When tetragonal Nb₄CrCN₄ (I4mm, tetragonal) is calculated with PBEsol (remark: doubtful; another spin order may be lower), the total magnetic moment is 2.23 μB per formula unit. When rhombohedral Cu₂NiIrO₆ (R3, rhombohedral) is calculated with r2SCAN+U, the total magnetic moment is 1.0 μB/formula unit.